Task: estimate the PBEsol result for SnGaSrH (space group #156) ((0001)-plane biaxial strain: +1.6%).
Answer: lowest ω_opt(Γ) (< 0 if imaginary) 103.0 cm^-1